Calculated properties

BLaS$_3$ [Pna2$_1$], hole carriers by r²SCAN+SOC -> 300 K Seebeck coefficient when doped to 1e+18 carriers per cubic centimeter 730 μV K⁻¹, 300 K Seebeck coefficient when doped to 1e+19 carriers per cubic centimeter 532 μV K⁻¹, 300 K Seebeck coefficient when doped to 1e+20 carriers per cubic centimeter 336 μV K⁻¹, 300 K Seebeck coefficient when doped to 1e+21 carriers per cubic centimeter 150 μV K⁻¹
BiInWO6 [P-31c], electrons by r²SCAN+SOC -> 300 K Seebeck coefficient when doped to 1e+18 carriers per cubic centimeter -528 μV K⁻¹, 300 K Seebeck coefficient when doped to 1e+19 carriers per cubic centimeter -332 μV K⁻¹, 300 K Seebeck coefficient when doped to 1e+20 carriers per cubic centimeter -151 μV K⁻¹, 300 K Seebeck coefficient when doped to 1e+21 carriers per cubic centimeter -43 μV K⁻¹
BaSi2O2N2 [Pbcn], electrons by r²SCAN+SOC -> 300 K Seebeck coefficient when doped to 1e+18 carriers per cubic centimeter -527 μV K⁻¹, 300 K Seebeck coefficient when doped to 1e+19 carriers per cubic centimeter -330 μV K⁻¹, 300 K Seebeck coefficient when doped to 1e+20 carriers per cubic centimeter -139 μV K⁻¹, 300 K Seebeck coefficient when doped to 1e+21 carriers per cubic centimeter -19 μV K⁻¹
Ba$_2$MgO$_7$Si$_2$ [C2/c], conduction electrons by HSE06+SOC -> 300 K Seebeck coefficient when doped to 1e+18 carriers per cubic centimeter -390 μV K⁻¹, 300 K Seebeck coefficient when doped to 1e+19 carriers per cubic centimeter -200 μV K⁻¹, 300 K Seebeck coefficient when doped to 1e+20 carriers per cubic centimeter -62 μV K⁻¹
CaPb$_3$ [Pm$\bar{3}$m], hole carriers by HSE06+SOC -> 300 K Seebeck coefficient when doped to 1e+18 carriers per cubic centimeter -13 μV K⁻¹, 300 K Seebeck coefficient when doped to 1e+19 carriers per cubic centimeter -13 μV K⁻¹, 300 K Seebeck coefficient when doped to 1e+20 carriers per cubic centimeter -13 μV K⁻¹, 300 K Seebeck coefficient when doped to 1e+21 carriers per cubic centimeter 3 μV K⁻¹
monoclinic GeP [C2/m], conduction electrons by HSE06+SOC -> 300 K Seebeck coefficient when doped to 1e+18 carriers per cubic centimeter -490 μV K⁻¹, 300 K Seebeck coefficient when doped to 1e+19 carriers per cubic centimeter -300 μV K⁻¹, 300 K Seebeck coefficient when doped to 1e+20 carriers per cubic centimeter -156 μV K⁻¹, 300 K Seebeck coefficient when doped to 1e+21 carriers per cubic centimeter -58 μV K⁻¹
high-temperature BaO$_3$Si, conduction electrons by r²SCAN+SOC -> 300 K Seebeck coefficient when doped to 1e+18 carriers per cubic centimeter -388 μV K⁻¹, 300 K Seebeck coefficient when doped to 1e+19 carriers per cubic centimeter -199 μV K⁻¹, 300 K Seebeck coefficient when doped to 1e+20 carriers per cubic centimeter -61 μV K⁻¹
ordered Ge$_{0.5}$Si$_{0.5}$O$_2$ [P3$_1$21], hole carriers by HSE06+SOC (remark: The holes are so heavy that they may hop rather than move in bands, which the calculation assumes) -> 300 K Seebeck coefficient when doped to 1e+18 carriers per cubic centimeter 784 μV K⁻¹, 300 K Seebeck coefficient when doped to 1e+19 carriers per cubic centimeter 586 μV K⁻¹, 300 K Seebeck coefficient when doped to 1e+20 carriers per cubic centimeter 388 μV K⁻¹, 300 K Seebeck coefficient when doped to 1e+21 carriers per cubic centimeter 192 μV K⁻¹
monoclinic Ba$_2$BiO$_6$Ta, conduction electrons by HSE06+SOC -> 300 K Seebeck coefficient when doped to 1e+18 carriers per cubic centimeter -415 μV K⁻¹, 300 K Seebeck coefficient when doped to 1e+19 carriers per cubic centimeter -228 μV K⁻¹, 300 K Seebeck coefficient when doped to 1e+20 carriers per cubic centimeter -112 μV K⁻¹, 300 K Seebeck coefficient when doped to 1e+21 carriers per cubic centimeter -49 μV K⁻¹
AlI$_3$O$_9$ [P6$_3$], hole carriers by r²SCAN+SOC (remark: The holes are so heavy that they may hop rather than move in bands, which the calculation assumes) -> 300 K Seebeck coefficient when doped to 1e+18 carriers per cubic centimeter 767 μV K⁻¹, 300 K Seebeck coefficient when doped to 1e+19 carriers per cubic centimeter 569 μV K⁻¹, 300 K Seebeck coefficient when doped to 1e+20 carriers per cubic centimeter 370 μV K⁻¹, 300 K Seebeck coefficient when doped to 1e+21 carriers per cubic centimeter 164 μV K⁻¹
CdIn$_4$P$_4$S [R3m], conduction electrons by HSE06+SOC -> 300 K Seebeck coefficient when doped to 1e+18 carriers per cubic centimeter -208 μV K⁻¹, 300 K Seebeck coefficient when doped to 1e+19 carriers per cubic centimeter -69 μV K⁻¹
AgCdInSe$_3$ [Cm], hole carriers by HSE06+SOC -> 300 K Seebeck coefficient when doped to 1e+18 carriers per cubic centimeter 529 μV K⁻¹, 300 K Seebeck coefficient when doped to 1e+19 carriers per cubic centimeter 333 μV K⁻¹, 300 K Seebeck coefficient when doped to 1e+20 carriers per cubic centimeter 151 μV K⁻¹, 300 K Seebeck coefficient when doped to 1e+21 carriers per cubic centimeter 25 μV K⁻¹
Ga$_2$S$_4$Sb [P4/nnc], hole carriers by HSE06+SOC -> 300 K Seebeck coefficient when doped to 1e+18 carriers per cubic centimeter 643 μV K⁻¹, 300 K Seebeck coefficient when doped to 1e+19 carriers per cubic centimeter 445 μV K⁻¹, 300 K Seebeck coefficient when doped to 1e+20 carriers per cubic centimeter 252 μV K⁻¹, 300 K Seebeck coefficient when doped to 1e+21 carriers per cubic centimeter 86 μV K⁻¹
GaInO$_6$Te [P$\bar{3}$1c], conduction electrons by r²SCAN+SOC -> 300 K Seebeck coefficient when doped to 1e+18 carriers per cubic centimeter -317 μV K⁻¹, 300 K Seebeck coefficient when doped to 1e+19 carriers per cubic centimeter -139 μV K⁻¹, 300 K Seebeck coefficient when doped to 1e+20 carriers per cubic centimeter -36 μV K⁻¹
Br$_3$CaIn [Cmcm], hole carriers by HSE06+SOC -> 300 K Seebeck coefficient when doped to 1e+18 carriers per cubic centimeter 544 μV K⁻¹, 300 K Seebeck coefficient when doped to 1e+19 carriers per cubic centimeter 348 μV K⁻¹, 300 K Seebeck coefficient when doped to 1e+20 carriers per cubic centimeter 166 μV K⁻¹
BaCa$_2$Te$_3$ [P$\bar{3}$m1], hole carriers by HSE06+SOC -> 300 K Seebeck coefficient when doped to 1e+18 carriers per cubic centimeter 415 μV K⁻¹, 300 K Seebeck coefficient when doped to 1e+19 carriers per cubic centimeter 233 μV K⁻¹, 300 K Seebeck coefficient when doped to 1e+20 carriers per cubic centimeter 96 μV K⁻¹
Mg(H$_2$PO$_4$)$_2$·2H$_2$O [P2$_1$/c], hole carriers by r²SCAN+SOC (remark: The holes are so heavy that they may hop rather than move in bands, which the calculation assumes) -> 300 K Seebeck coefficient when doped to 1e+18 carriers per cubic centimeter 801 μV K⁻¹, 300 K Seebeck coefficient when doped to 1e+19 carriers per cubic centimeter 603 μV K⁻¹, 300 K Seebeck coefficient when doped to 1e+20 carriers per cubic centimeter 404 μV K⁻¹, 300 K Seebeck coefficient when doped to 1e+21 carriers per cubic centimeter 205 μV K⁻¹
I$_2$PdTe [P$\bar{1}$], conduction electrons by r²SCAN+SOC (remark: The undoped crystal's own electrons and holes change the coefficient by 10 μV/K or more up to 10¹⁸ per cm³ at 300 K, up to 10¹⁹ at 600 K and up to 10²⁰ at 900 K, and the second set's often at heavier doping and lower temperature too. Those values hang on the gap, and on giving electrons and holes the same relaxation time. r2SCAN usually makes a gap too narrow. HSE06 gives these bands a gap of 0.49 eV) -> 300 K Seebeck coefficient when doped to 1e+18 carriers per cubic centimeter -326 μV K⁻¹, 300 K Seebeck coefficient when doped to 1e+19 carriers per cubic centimeter -254 μV K⁻¹, 300 K Seebeck coefficient when doped to 1e+20 carriers per cubic centimeter -97 μV K⁻¹, 300 K Seebeck coefficient when doped to 1e+21 carriers per cubic centimeter -49 μV K⁻¹
Al$_4$GeS$_7$ [Pmn2$_1$], hole carriers by r²SCAN+SOC -> 300 K Seebeck coefficient when doped to 1e+18 carriers per cubic centimeter 723 μV K⁻¹, 300 K Seebeck coefficient when doped to 1e+19 carriers per cubic centimeter 524 μV K⁻¹, 300 K Seebeck coefficient when doped to 1e+20 carriers per cubic centimeter 326 μV K⁻¹, 300 K Seebeck coefficient when doped to 1e+21 carriers per cubic centimeter 129 μV K⁻¹
uklonskovite (NaMg(SO$_4$)F·2H$_2$O), conduction electrons by r²SCAN+SOC -> 300 K Seebeck coefficient when doped to 1e+18 carriers per cubic centimeter -410 μV K⁻¹, 300 K Seebeck coefficient when doped to 1e+19 carriers per cubic centimeter -219 μV K⁻¹, 300 K Seebeck coefficient when doped to 1e+20 carriers per cubic centimeter -72 μV K⁻¹
BCaN$_3$Sr$_2$ [P4/mmm], hole carriers by r²SCAN+SOC -> 300 K Seebeck coefficient when doped to 1e+18 carriers per cubic centimeter 601 μV K⁻¹, 300 K Seebeck coefficient when doped to 1e+19 carriers per cubic centimeter 404 μV K⁻¹, 300 K Seebeck coefficient when doped to 1e+20 carriers per cubic centimeter 209 μV K⁻¹, 300 K Seebeck coefficient when doped to 1e+21 carriers per cubic centimeter 44 μV K⁻¹
zincblende BP, conduction electrons by r²SCAN+SOC -> 300 K Seebeck coefficient when doped to 1e+18 carriers per cubic centimeter -532 μV K⁻¹, 300 K Seebeck coefficient when doped to 1e+19 carriers per cubic centimeter -336 μV K⁻¹, 300 K Seebeck coefficient when doped to 1e+20 carriers per cubic centimeter -154 μV K⁻¹, 300 K Seebeck coefficient when doped to 1e+21 carriers per cubic centimeter -39 μV K⁻¹
MgSe$_7$Y$_4$ [Cm], hole carriers by HSE06+SOC -> 300 K Seebeck coefficient when doped to 1e+18 carriers per cubic centimeter 441 μV K⁻¹, 300 K Seebeck coefficient when doped to 1e+19 carriers per cubic centimeter 249 μV K⁻¹, 300 K Seebeck coefficient when doped to 1e+20 carriers per cubic centimeter 92 μV K⁻¹, 300 K Seebeck coefficient when doped to 1e+21 carriers per cubic centimeter 28 μV K⁻¹
Cd(OH)Cl [P63mc], holes by r²SCAN+SOC -> 300 K Seebeck coefficient when doped to 1e+18 carriers per cubic centimeter 779 μV K⁻¹, 300 K Seebeck coefficient when doped to 1e+19 carriers per cubic centimeter 581 μV K⁻¹, 300 K Seebeck coefficient when doped to 1e+20 carriers per cubic centimeter 383 μV K⁻¹, 300 K Seebeck coefficient when doped to 1e+21 carriers per cubic centimeter 186 μV K⁻¹
As$_4$GeSe$_8$ [F$\bar{4}$3m], conduction electrons by HSE06+SOC -> 300 K Seebeck coefficient when doped to 1e+18 carriers per cubic centimeter -409 μV K⁻¹, 300 K Seebeck coefficient when doped to 1e+19 carriers per cubic centimeter -218 μV K⁻¹, 300 K Seebeck coefficient when doped to 1e+20 carriers per cubic centimeter -78 μV K⁻¹, 300 K Seebeck coefficient when doped to 1e+21 carriers per cubic centimeter -19 μV K⁻¹
L12 Al$_3$Lu [Pm$\bar{3}$m], conduction electrons by HSE06+SOC -> 300 K Seebeck coefficient when doped to 1e+18 carriers per cubic centimeter 1 μV K⁻¹, 300 K Seebeck coefficient when doped to 1e+19 carriers per cubic centimeter 1 μV K⁻¹, 300 K Seebeck coefficient when doped to 1e+20 carriers per cubic centimeter 1 μV K⁻¹, 300 K Seebeck coefficient when doped to 1e+21 carriers per cubic centimeter 1 μV K⁻¹
Ga$_2$Te$_5$ [Cmc2$_1$], conduction electrons by HSE06+SOC -> 300 K Seebeck coefficient when doped to 1e+18 carriers per cubic centimeter -544 μV K⁻¹, 300 K Seebeck coefficient when doped to 1e+19 carriers per cubic centimeter -347 μV K⁻¹, 300 K Seebeck coefficient when doped to 1e+20 carriers per cubic centimeter -157 μV K⁻¹, 300 K Seebeck coefficient when doped to 1e+21 carriers per cubic centimeter -14 μV K⁻¹
MgCdSeS [R3m], holes by r²SCAN+SOC -> 300 K Seebeck coefficient when doped to 1e+18 carriers per cubic centimeter 482 μV K⁻¹, 300 K Seebeck coefficient when doped to 1e+19 carriers per cubic centimeter 289 μV K⁻¹, 300 K Seebeck coefficient when doped to 1e+20 carriers per cubic centimeter 124 μV K⁻¹, 300 K Seebeck coefficient when doped to 1e+21 carriers per cubic centimeter 50 μV K⁻¹
CrK$_3$MnO$_8$ [R3m], hole carriers by HSE06+SOC -> 300 K Seebeck coefficient when doped to 1e+18 carriers per cubic centimeter 652 μV K⁻¹, 300 K Seebeck coefficient when doped to 1e+19 carriers per cubic centimeter 454 μV K⁻¹, 300 K Seebeck coefficient when doped to 1e+20 carriers per cubic centimeter 257 μV K⁻¹, 300 K Seebeck coefficient when doped to 1e+21 carriers per cubic centimeter 96 μV K⁻¹
BGa$_7$N$_8$ [Cm], hole carriers by HSE06+SOC -> 300 K Seebeck coefficient when doped to 1e+18 carriers per cubic centimeter 615 μV K⁻¹, 300 K Seebeck coefficient when doped to 1e+19 carriers per cubic centimeter 417 μV K⁻¹, 300 K Seebeck coefficient when doped to 1e+20 carriers per cubic centimeter 226 μV K⁻¹, 300 K Seebeck coefficient when doped to 1e+21 carriers per cubic centimeter 84 μV K⁻¹
H$_2$LiO$_4$P [Pna2$_1$], hole carriers by r²SCAN+SOC (remark: The holes are so heavy that they may hop rather than move in bands, which the calculation assumes) -> 300 K Seebeck coefficient when doped to 1e+18 carriers per cubic centimeter 780 μV K⁻¹, 300 K Seebeck coefficient when doped to 1e+19 carriers per cubic centimeter 582 μV K⁻¹, 300 K Seebeck coefficient when doped to 1e+20 carriers per cubic centimeter 383 μV K⁻¹, 300 K Seebeck coefficient when doped to 1e+21 carriers per cubic centimeter 185 μV K⁻¹
ordered HfSe$_{1.5}$S$_{1.5}$ [Pm], hole carriers by r²SCAN+SOC (remark: The undoped crystal's own electrons and holes change the coefficient by 10 μV/K or more up to 10¹⁸ per cm³ at 600 K and up to 10¹⁹ at 900 K, and the second set's often at heavier doping and lower temperature too. Those values hang on the gap, and on giving electrons and holes the same relaxation time. r2SCAN usually makes a gap too narrow. HSE06 gives these bands a gap of 1.21 eV) -> 300 K Seebeck coefficient when doped to 1e+18 carriers per cubic centimeter 484 μV K⁻¹, 300 K Seebeck coefficient when doped to 1e+19 carriers per cubic centimeter 290 μV K⁻¹, 300 K Seebeck coefficient when doped to 1e+20 carriers per cubic centimeter 115 μV K⁻¹, 300 K Seebeck coefficient when doped to 1e+21 carriers per cubic centimeter 22 μV K⁻¹